First-principles data

Task: estimate the r2SCAN+rVV10 result for a 2D sheet of BSe (boron monoselenide) (bilayer, 180° twist, Se on top of Se).
Answer: electron affinity 3.01 eV

Q: What does r2SCAN meta-GGA give for a (110)-oriented surface of MgZnPtO4 in Imma (terminated by a half-occupied layer of Zn, with 2 O beneath, from the bulk band edges)?
A: The surface electron affinity is 4.12 eV.

Task: estimate the HSE06 hybrid DFT result for the (101) surface of Ba9La2S12 in C2/m (ending in 2 S over Ba9La2S8, from the bulk band edges).
Answer: surface electron affinity 1.99 eV

Q: What does r2SCAN meta-GGA give for a (11-20)-oriented surface of InBiTe2 in R3m (film 8.8 angstroms in thickness)?
A: The surface electron affinity is 3.68 eV.